AM05 predicts that VPd (No. 51) (+1.5% uniaxial deformation along [100], cell otherwise fixed) has a density of states N(E) averaged over approximately E$_{F}$ ± 0.2 eV of 1.266 states/eV per atom, a mean carrier speed at the Fermi energy of 2.686 10⁵ m/s, a strain energy per atom of 3.375 meV/atom and a tension-positive uniaxial stress of 5.387 GPa.